First-principles data

Compound	Space group	Functional	Result
LiNdTi₂O₆	Pmc2₁, orthorhombic	r²SCAN	conventional cell volume 225.0 Å³; number of atoms in the cell 20
Ba₇BiCu₄Ir₄O₂₄	Pc, monoclinic	r2SCAN+U	conventional cell volume 1067 Å³; number of formula units Z 2; volume per atom 13.34 Å³
antifluorite Na2Se	Fm-3m	MACE-MPA-0 (machine-learned potential)	volume of the conventional unit cell (12 atoms) 320.5 Å³; volume per atom 26.71 Å³
In₃GaN₂As₂	Amm2, orthorhombic	LDA	unit cell volume 312.7 Å³; number of formula units Z 2
Rb₂RuClBr₅	I4mm, tetragonal	HSE06	unit cell volume 596.3 Å³; number of atoms in the cell 18
Ti₂S	P6₃/mmc, hexagonal	r²SCAN	volume of the conventional unit cell 96.45 Å³; number of formula units Z 2
SrSn₂	P3̄m1, trigonal	r2SCAN+rVV10	unit cell volume 97.53 Å³; number of atoms in the cell 3
ZrSnS₂Te₂	P3̄m1, trigonal	r2SCAN+D3(BJ)	volume of the conventional unit cell (6 atoms) 158.3 Å³